Computed values

Formula; Symmetry; Case; Theory; Remark; Result
orthorhombic LaPt2CuGa2; Cmmm, orthorhombic; -; DFT (r2SCAN); -; "mean Bader charge on lanthanum atoms 1.63 e; mean Bader charge on platinum atoms -1.11 e; mean Bader charge on copper atoms -0.11 e; mean Bader charge on gallium atoms 0.35 e"
triclinic K3Ag2CoF9; P-1, triclinic; -; hybrid DFT (HSE06); -; calculated bandgap energy 0.65 eV
monoclinic CsGe2SiP3; C2/m, monoclinic; -; hybrid DFT (HSE06); -; calculated minimum direct band gap 1.87 eV
V4AuC2As; P-6m2; -; DFT (r2SCAN); -; "L* 81; color coordinate a* -4; b* value 7; chroma C* 8"
Co2Fe6VO8(PO4)3; C2; -; r2SCAN+U; -; "largest altermagnetic splitting between spin-up and spin-down bands 0.47 eV; average altermagnetic spin splitting 0.191 eV; stabilization energy of the best altermagnetic state over the best non-altermagnetic state 11.6 meV per magnetic atom"
SmPdSb; P63/mmc; -; hybrid DFT (HSE06); 4f levels left out; calculated bandgap energy 0.00 eV
hexagonal UOs2; P63/mmc, hexagonal; -; DFT (r2SCAN); -; N(EF) 1.13 per eV per atom
monoclinic BiMn7O12; Cm, monoclinic; -; hybrid DFT (HSE06); -; electron effective mass m* 0.87 m₀
tetragonal SrCa2SbN; P4/mmm, tetragonal; negative charge carriers (e⁻); r2SCAN + SOC; The undoped crystal's own electrons and holes change the coefficient by 10 μV/K or more up to 10¹⁸ per cm³ at 600 K and up to 10¹⁹ at 900 K, and the second set's often at heavier doping and lower temperature too. Those values hang on the gap, and on giving electrons and holes the same relaxation time. r2SCAN usually makes a gap too narrow. HSE06 gives these bands a gap of 0.87 eV; "absolute Seebeck coefficient S(T = 900 K) at doping level N = 1e+18 cm⁻³ -182 μV K⁻¹; absolute Seebeck coefficient S(T = 900 K) at doping level N = 1e+19 cm⁻³ -340 μV K⁻¹; absolute Seebeck coefficient S(T = 900 K) at doping level N = 1e+20 cm⁻³ -179 μV K⁻¹; absolute Seebeck coefficient S(T = 900 K) at doping level N = 1e+21 cm⁻³ -62 μV K⁻¹"
AgAlS2; R3m; -; PET-OMAD-S (machine-learned potential); -; formation energy -0.72 eV per atom
tetragonal ScMg3Pd4; P4/mmm, tetragonal; -; DFT (r2SCAN); -; "σ_abs/V for a small spherical nanoparticle in water at λ = 400–700 nm 26 μm²/μm³; σ_abs/V for a small spherical nanoparticle in water at λ = 700–1350 nm 4.2 μm²/μm³"
monoclinic YAlI4; C2/m, monoclinic; -; r2SCAN+rVV10; -; lowest Γ-point phonon frequency excluding acoustic modes (imaginary reported as negative) 35.84 cm⁻¹